DFT results

crystal	theory	remark	effective metal work function [eV]
crystalline Al3Ta/a-Al2O3 gate stack, interfacial oxygen 7 nm⁻²	r2SCAN	a learned potential made the glass; this method failed its lab check	3.661